Q: What does r2SCAN meta-GGA give for orthorhombic intermetallic Nb2V10Au3Hg in Fmm2 (remark: the magnetic order is undecided)?
A: The largest atom-resolved magnetic moment is 1.53 μB, the magnetization is 0.00 T, the modulus of the electron spin polarization P(E_F) is 0.00 % and the energy of the lowest non-ferromagnetic order relative to the ferromagnetic state is -85 meV per magnetic atom.

Q: What does r2SCAN meta-GGA give for antifluorite Rh2P?
A: The perceptual lightness L* is 76, the colour parameter a* is 3, the CIELAB yellow-blue coordinate b* is -6 and the CIE 1976 a,b chroma is 7.